DFT results

formula; symmetry; functional; adsorption energy of N by RPBE [eV]
(131) monoclinic Nb6C5 surface; C2/m; RPBE; -1.22